Computed values

Calculations on orthorhombic NiGe [Pnma] with r2SCAN+rVV10 yield a unit cell volume of 105.2 Å³, a number of formula units Z of 4 and a volume per atom of 13.15 Å³.